Simulation summary

NbMoSSe3 [P3m1] by optPBE-vdW → electronic DOS in a window of about ±0.2 eV centered on the Fermi energy 0.483 states/eV per atom
SmCuSn [P63mc] by r²SCAN → ρ(300 K) 33.0 μΩ cm
Zr3NiRhAuAl3 [P-6] by r²SCAN → total DOS at the Fermi energy calculated with SOC 0.27 per eV per atom
cesium indium antimonide CsInSb4 [Fdd2] by HSE06 → calculated lowest direct bandgap 0.78 eV